Q: What does HSE06+SOC give for the junction between Si and Si0.875Sn0.125 on a (001) Si substrate?
A: The calculated energy gap of Si is 1.12 eV and the calculated energy gap of Si0.875Sn0.125 is 0.600 eV.